r2SCAN+rVV10 predicts that monoclinic KSr<sub>2</sub>AcTe<sub>4</sub> (space group P2/m) has a nearest-neighbour Sr–Te distance of 3.30 Å, a nearest-neighbour Ac–Te distance of 3.32 Å and a nearest-neighbour K–Te distance of 3.39 Å. DFT-r2SCAN predicts that interstitial Ag (Ag<sub>i</sub>) in a-Ga<sub>40</sub>O<sub>60</sub> (Δμ_Ag = 0 (fcc Ag), ε<sub>F</sub> = ε<sub>VBM</sub>, site-averaged) (remark: the same calculation in HSE06 failed its lab check; a learned potential made the glass; only 3 of 6 sites gave a value) has a ΔE<sub>f</sub> (charge state -1) of 5.93 eV.